At the r²SCAN level, tetragonal Rh2AuSi (No. 123) shows an interband imaginary permittivity ε″ at 3 eV of 10 and an interband imaginary permittivity ε″ at 5 eV of 7.1.

At the r²SCAN level, tetragonal Sr2Au4In3Sn (No. 115) shows an interband imaginary permittivity ε″ at 0.5 eV of 73, an interband imaginary permittivity ε″ at 0.75 eV of 53, an interband imaginary permittivity ε″ at 1 eV of 34, an interband imaginary permittivity ε″ at 1.25 eV of 34, an interband imaginary permittivity ε″ at 1.5 eV of 28 and an interband imaginary permittivity ε″ at 2 eV of 13.

At the r²SCAN level, Cu2Zn3 (P-3m1) shows an interband imaginary permittivity ε″ at 0.5 eV of 58, an interband imaginary permittivity ε″ at 0.75 eV of 18, an interband imaginary permittivity ε″ at 1 eV of 6.3, an interband imaginary permittivity ε″ at 1.25 eV of 3.6, an interband imaginary permittivity ε″ at 1.5 eV of 18 and an interband imaginary permittivity ε″ at 2 eV of 8.4.

At the r²SCAN level, Sc2NiRh (Fm-3m) shows an interband imaginary permittivity ε″ at 0.5 eV of 73, an interband imaginary permittivity ε″ at 0.75 eV of 23, an interband imaginary permittivity ε″ at 1 eV of 12, an interband imaginary permittivity ε″ at 1.25 eV of 9.9, an interband imaginary permittivity ε″ at 1.5 eV of 9.0 and an interband imaginary permittivity ε″ at 2 eV of 7.7.